Formula, Space group, Case, Method, Remark, Result
ordered Mg0.25Cd0.75Se, P-43m, -, r2SCAN, -, Kurtz–Perry effective second-harmonic generation coefficient dKP 16.5 pm/V; max. d_SHG (all polarizations parallel) 22.6 pm/V; n 2.398; nonlinear optical Miller delta δM 0.154 pm/V
ordered Sn0.5Ge0.5O2, Cmmm, "hydrogen interstitial (H_i), growth conditions giving the lowest defect formation energy", r2SCAN with HSE06 band edges, -, formation energy (EF = Eg/2) -0.34 eV
CuC2O4·3H2O, Pcca, -, r2SCAN+U+rVV10, -, nearest-neighbour H–O distance 0.98 Å; nearest-neighbour C–O distance 1.24 Å; nearest-neighbour Cu–O distance 1.97 Å
orthorhombic tungsten(VI) oxide, Pbcn, tungsten vacancy defect (VW), r2SCAN with HSE06 band edges, further charges may be stable, ZPL for capture of a valence-band hole (initial charge state -1) 1.45 eV; Franck-Condon shift dFC for capture of a hole by a center of charge -1 0.93 eV; average vibrational quantum for hole capture by a center of charge -1 51 meV; classical barrier ΔEb for non-radiative hole capture in the -1 charge state 0.07 eV
cobalt tin niobium oxide CoSnNbO6, Pnc2, NSP calculation, r2SCAN+U+rVV10, -, V/N 10.6 Å³ per atom
lanthanum copper oxide La2Cu2O5, Pbam, transition: Néel, HSE06 fit to orders, -, "T_N^MF (HSE06, energy mapping) 474 K; paramagnetic Curie temperature θp by energy-mapping analysis with HSE06 -501 K; magnon band width W_mag (HSE06 fit to spin configurations) 247 meV"
monolayer WSi2N4 supported on rhodium (111), -, -, r2SCAN+rVV10, -, work of adhesion W_adh for rigid separation 0.541 J/m^2; vertical distance between the monolayer and the surface 3.067 Å; work function Φ of the contact 5.274 eV; change in E_vac after adding the 2D layer -1.040 eV
calcium copper oxide CaCu2O4, I4_1/a, -, "a photodiode's simulation (drift-diffusion, with HSE06's gap and AMSET on r2SCAN+U's bands)", -, bandwidth-efficiency product 0.00 GHz; quantum efficiency at a wavelength of 670 nm 0.00 %